Calculated properties

crystal & space group & method & magnetic moment per formula unit [μB] \\
\hline
MnIrCaSi$_2$ & I-4m2, #119 & HSE03 & 3.33 \\
SnPtI$_6$ & R3, #146 & vdW-DF2 & 0.00 \\